Calculated properties

compound, symmetry, expt., theory, index of refraction, linear birefringence
double perovskite Ba2LuTaO6, -, -, "r2SCAN, of the electrons alone, at long wavelengths", 2.085, 0.000
Li2HfN2, P-3m1, -, "r2SCAN, of the electrons alone, at long wavelengths", 2.536, 0.494
Na5H(OH)4, C2, -, "r2SCAN, of the electrons alone, at long wavelengths", 1.544, 0.018
NaBiF6, R-3, -, "r2SCAN, of the electrons alone, at long wavelengths", 1.441, 0.010
K3TbCl6, R3, -, "r2SCAN, of the electrons alone, at long wavelengths", 1.536, 0.005
LiZr2N3, Cmcm, -, "r2SCAN, of the electrons alone, at long wavelengths", 2.745, 0.221
monoclinic Ca2Nb2O7, -, "refractive index 2.16 (single crystal, middle principal value)", "r2SCAN, of the electrons alone, at long wavelengths", 2.114, 0.120
LuBiMoO6, Pca21, -, "r2SCAN, of the electrons alone, at long wavelengths", 2.250, 0.054
half-Heusler TiIrSb, -, -, "r2SCAN, of the electrons alone, at long wavelengths", 4.030, 0.000
NaSCN, Pnma, -, "r2SCAN, of the electrons alone, at long wavelengths", 1.633, 0.246
Li6MgBr6Cl2, Fm-3m, -, "r2SCAN, of the electrons alone, at long wavelengths", 1.760, 0.000
Na4SnO3, Cc, -, "r2SCAN, of the electrons alone, at long wavelengths", 1.867, 0.047
Ca2HfZrN4, R-3m, -, "r2SCAN, of the electrons alone, at long wavelengths", 2.890, 0.286
K3Y2V3O12, Ia-3d, -, "r2SCAN, of the electrons alone, at long wavelengths", 1.853, 0.000
LiRhSe2, P-3m1, -, "r2SCAN, of the electrons alone", 3.895, 0.850
KBe2Br3Cl2, C2, -, "PBEsol, of the electrons alone", 1.730, 0.019
Rb2CdF4, I4/mmm, -, "r2SCAN, of the electrons alone, at long wavelengths", 1.468, 0.002
Na3Sb(AsF6)2F6, P-3, -, "r2SCAN, of the electrons alone, at long wavelengths", 1.362, 0.003
NaAlSi2O6 jadeite, -, "refractive index 1.67 (jadeite, at 589 nm, birefringent, single value), size of the birefringence 0.02 (jadeite, single crystal, at 589 nm)", "r2SCAN, of the electrons alone, at long wavelengths", 1.652, 0.015
Al2VO4(PO4), P-4, -, "r2SCAN, of the electrons alone, at long wavelengths", 1.525, 0.003
AgI, P3m1, "AgI (iodyrite, P63mc): size of the birefringence 0.01 (single crystal, at 589 nm); AgI (phase not stated): refractive index 2.22", "r2SCAN, of the electrons alone, at long wavelengths", 2.301, 0.021
Li2PO2N, Cmc21, -, "r2SCAN, of the electrons alone, at long wavelengths", 1.689, 0.119
olivine-type Mg2SiS4, Pnma, -, "r2SCAN, of the electrons alone", 2.148, 0.095
RbNaZn2P2, Pmma, -, "r2SCAN, of the electrons alone", 2.709, 0.816
LuNbO4, P2/c, -, "r2SCAN, of the electrons alone, at long wavelengths", 2.167, 0.077
Mg6SbPN2, P4/mmm, -, "r2SCAN, of the electrons alone, at long wavelengths", 3.013, 0.017
Cs8Ta7SbF48, R-3, -, "r2SCAN, of the electrons alone, at long wavelengths", 1.430, 0.000
BaB2O3F2, P31m, -, "r2SCAN, of the electrons alone, at long wavelengths", 1.651, 0.003
Ra2SrHf3O9, Fmmm, -, "r2SCAN, of the electrons alone, at long wavelengths", 2.074, 0.006
Li2MgF4, C2/m, -, "r2SCAN, of the electrons alone, at long wavelengths", 1.350, 0.012
Sr(SCN)2, C2/c, -, "r2SCAN, of the electrons alone, at long wavelengths", 1.801, 0.301
KBF4, P-421c, "KBF4 (Pnma): size of the birefringence 0.001; KBF4 (avogadrite, Pnma): refractive index 1.3 (at 589 nm)", "r2SCAN, of the electrons alone, at long wavelengths", 1.327, 0.008